First-principles data

| compound | space group | theory | unit-cell volume (Z = 2) [Å³] |
|---|---|---|---|
| MgZn4S2O3 | Cm | DFT-PBEsol | 289.2 |